Simulation summary

Calculations on Ga2 Ge1 S1 [I-42d, tetragonal] (at 600 K) with r²SCAN yield a lattice thermal conductivity within one 100 nm grain (a) of 2.8 W/(m K), a lattice thermal conductivity within one 100 nm grain (b) of 2.8 W/(m K) and a lattice thermal conductivity within one 100 nm grain (c) of 2.7 W/(m K).
With r²SCAN, we obtain for Bi1 Li1 O4 Pd2 [P4/nmm, tetragonal] (at 600 K) a lattice thermal conductivity within one 100 nm grain (a) of 4.7 W/(m K), a lattice thermal conductivity within one 100 nm grain (b) of 4.7 W/(m K) and a lattice thermal conductivity within one 100 nm grain (c) of 1.9 W/(m K).
Calculations on Al2 S1 Se3 Zn1 [P1, triclinic] (at 600 K) with r²SCAN yield a lattice thermal conductivity within one 100 nm grain (a) of 2.6 W/(m K), a lattice thermal conductivity within one 100 nm grain (b) of 2.6 W/(m K) and a lattice thermal conductivity within one 100 nm grain (c) of 3.0 W/(m K).
Calculations on La1 Mg2 N4 V1 [Pmn21, orthorhombic] (at 300 K) with r²SCAN yield a lattice thermal conductivity within one 100 nm grain (a) of 5.6 W/(m K), a lattice thermal conductivity within one 100 nm grain (b) of 2.9 W/(m K) and a lattice thermal conductivity within one 100 nm grain (c) of 4.4 W/(m K).